DFT results

r²SCAN+rVV10 with HSE06 band edges run on cubic PbTe(100)/cubic CaO(100) stack finished: valence offset (film less substrate) = 1.69 eV